Crystal, Space group, System, Theory, Total magnetic moment per atom [Bohr magnetons per atom]
tetragonal MoNpBa2O6, I4/m, -, r2SCAN, 0.00
Ga15Sn8IrO40, Pm, -, r2SCANh, 0.00
tetragonal AuTlSe2, P4/mbm, -, r2SCAN, 0.00
rhombohedral NiGaInScO6, R3, -, r2SCAN+rVV10, 0.10
cubic CuFeHf2, Fm-3m, -, r2SCAN+rVV10, 0.09
cubic InPtZr6, Pm-3, -, r2SCAN, 0.04
orthorhombic Mn2Ta4Si5, Ibam, -, r2SCAN, 0.00
orthorhombic IrMg2BiO8, Cmmm, -, r2SCAN, 0.00
tetragonal CuAl2O4 (copper aluminate), P-42m, -, MS-PBEl, 0.14
tetragonal Ni5PdPtCo, P4/mmm, "uniaxially strained by +1% along [110], zero transverse strain", r2SCAN, 0.77
monoclinic Li2FeVP2O8, P21/m, -, r2SCAN+U, 0.00
rhombohedral Cu4EuAs2, R-3m, -, r2SCAN, 0.98
cubic NbMgSr2O6, Fm-3m, -, r2SCAN, 0.10
orthorhombic NiPtRhMn, Pmmm, -, r2SCAN, 1.26
CsRa2Cr2F11, I4/mmm, -, r2SCAN+U, 0.00
tetragonal Pu2CaTe4, I-42d, -, r2SCAN+rVV10, 1.43